DFT results

Crystal & Theory & Remark & Valence offset (film less substrate) [eV] & Conduction offset (film less substrate) [eV] \\
\hline
I-42d MgSiAs2(110) on I-42d ZnSiAs2(110) & r2SCAN+rVV10 with HSE06 band edges & this method missed its lab check & -0.41 & -0.35 \\
orthorhombic V2MoO8(010)/tetragonal KrF2(101) & r2SCAN+rVV10 with HSE06 band edges & - & 1.20 & -1.49 \\
Fdd2 Au2O3(100) on Fm-3m CdF2(111) & r2SCAN+rVV10 with HSE06 band edges & - & 2.12 & -0.60 \\
rhombohedral Sr3P2O8(0001)/trigonal SiO2(10-10) & r2SCAN+rVV10 with HSE06 band edges & - & 0.43 & 0.10 \\